First-principles data

crystal	space group	case	functional	total energy with respect to the R3m configuration with 20% unlike-atom pairs [meV/atom]
Be2MgS5Zn2	R3m	40% unlike-species pairs, R3m ordering	HSE06	-2.798